When BaMgRh (P4/nmm, no. 129) is calculated with DFT (r2SCAN), the absorption of a small sphere in water (400 to 700 nm) is 19 μm²/μm³ and the absorption of a small sphere in water (700 to 1350 nm) is 6.7 μm²/μm³. We ran hybrid DFT (HSE06) on a substitutionally disordered alloy of CdSn0.733Si0.267P2 (I-42d, no. 122) and found that its theoretical band gap with spin-orbit coupling is 1.54 eV.